| formula | symmetry | functional | result |
|---|---|---|---|
| V$_{2}$Ru$_{2}$SbAs | Pm | hybrid DFT (HSE06) | calculated min. direct gap 1.31 eV; calculated band gap including spin-orbit coupling 1.06 eV; calculated minimum vertical band gap in the presence of SOC 1.28 eV |
| LiSb$_{2}$F$_{7}$ | Pnma | r2SCAN+rVV10 | calculated monolayer energy gap 4.52 eV; calculated monolayer direct band gap 4.95 eV; calculated monolayer band gap with spin-orbit coupling 4.49 eV |
| V$_{3}$FePt$_{12}$ | P4/mmm | DFT (r2SCAN) | free-carrier plasma frequency 3.35 eV; root-mean-square Fermi velocity 2.58 ×10⁵ m/s; bulk resistivity × electron mean free path 13.2 ×10⁻¹⁶ Ω m²; smallest intraband plasma frequency 2.43 eV; maximum plasma frequency 3.73 eV; product of bulk resistivity and mean free path (ρ$_{0λ}$) along the optimal axis 10.8 ×10⁻¹⁶ Ω m² |
| Mg$_{5}$Rh$_{6}$Al | Immm | DFT (r2SCAN) | real part of the dielectric function at 633 nm -4.8; ε″(633 nm) 13 |